DFT results

Rb2UIBr5 [Cm] / r2SCAN+U / cell volume per atom 39.9 Å³ per atom
CsIrCl6 [R-3m] / r2SCAN+rVV10 / net magnetic moment μ 0.25 μB/atom
Rh4Pd2In2C [P4/mmm] / linear response in r2SCAN / λep 0.41
Ni3Pt4Al [I4/mmm] / r2SCAN / imaginary part of the dielectric constant due to interband transitions at 0.5 eV 94 / imaginary part of the dielectric constant due to interband transitions at 0.75 eV 60 / imaginary part of the dielectric constant due to interband transitions at 1 eV 55 / imaginary part of the dielectric constant due to interband transitions at 1.25 eV 39 / imaginary part of the dielectric constant due to interband transitions at 1.5 eV 30 / imaginary part of the dielectric constant due to interband transitions at 2 eV 22
Ba2Y(CO3)2F3 [Pbcn], for T = 600 K / r2SCAN / 50% quantile of the κL-weighted phonon frequency distribution for a 100 nm grain size 45 cm^-1 / 90% quantile of the κL-weighted phonon frequency distribution for a 100 nm grain size 121 cm^-1
Mg3Au3Ga8 [Immm] / r2SCAN / ρλ figure of merit along the worst transport axis 26.9 ×10⁻¹⁶ Ω m²
β-gallium(III) oxide, vacancy-mediated Sc diffusion on the Ga sublattice, triply negative / RPA+ on r2SCAN's orbitals (remark: r2SCAN's barrier changed by -0.47 eV from the smaller supercell to the larger, so it may not be converged in the cell's size; this method missed its lab check) / E_mig for diffusion along [0 1 0] 1.95 eV
C7H14Cl2N6OS2 [P-1] / r2SCAN+rVV10 shifted to the HSE06 gap / refractive index at 589 nm in a direction 27° from the a axis 1.72 / 589 nm refractive index along an indicatrix axis inclined at 41° to b 1.78 / principal index of refraction at λ = 589 nm with vibration direction 23° from c 2.01
ordered AgCd0.5Zn1.5GaS4 [P1], hole carriers / r2SCAN+SOC / Seebeck coefficient at 300 K and a carrier concentration of 1e+18 cm⁻³ 566 μV K⁻¹ / Seebeck coefficient at 300 K and a carrier concentration of 1e+19 cm⁻³ 371 μV K⁻¹ / Seebeck coefficient at 300 K and a carrier concentration of 1e+20 cm⁻³ 197 μV K⁻¹ / Seebeck coefficient at 300 K and a carrier concentration of 1e+21 cm⁻³ 80 μV K⁻¹
Ca2MnS3 [Pnma] / r2SCAN+rVV10 / cell volume per atom 21.3 Å³ per atom
ordered Ga0.5Al0.5Sb0.25P0.75 [Pm] / SevenNet-0 (machine-learned potential) / bulk modulus B 72 GPa
BaTe3 [P-421m], at 300 K / r2SCAN+rVV10 / lattice thermal conductivity 0.84 W/m·K / kL (no isotope scattering) 0.84 W/m·K / lattice thermal conductivity of a polycrystal with 100 nm grains 0.69 W/m·K / lattice thermal diffusivity 0.72 mm²/s / CV 1.16 MJ/(m³ K) / heat-capacity-weighted anharmonic linewidth (% of frequency) 2.8
LaSnSbO6 [P312] / r2SCAN / electronic band gap at 300 K from the r2SCAN meta-GGA 3.19 eV
NiB [Cmcm], at 300 K / r2SCAN (remark: metallic, and in good metals electrons carry most of the heat; the lattice part leaves out scattering by electrons, so may be too high) / κe (Wiedemann–Franz, 300 K) 75 W/m·K / lattice thermal conductivity κL in the a direction 21 W/m·K / lattice contribution to the b-axis thermal conductivity 22 W/m·K / κL,c 27 W/m·K; vs experiment: thermal conductivity = 21.9 W/(m K), thermal conductivity = 22 W/(m K)
Ga3AlP4 [P-43m], interstitial H, in the growth that favours it most / r2SCAN with HSE06 band edges / defect formation enthalpy with the Fermi energy at midgap 2.16 eV
Na4SnSe4 [P-421c] / r2SCAN+rVV10 and r2SCAN / average energy of the polar longitudinal-optic modes 24 meV